First-principles data

DFT (LDA) run on SnB2O3Cl2 (space group P31m, no. 157) (remark: doubtful: it includes the strain energy of another functional's geometry) finished: formation energy = -1.86 eV per atom
DFT-r2SCAN run on RuxTi1−xO2 (x = 0.25) (space group P42/mnm, no. 136), random alloy finished: volume = 10.5 Å³ per atom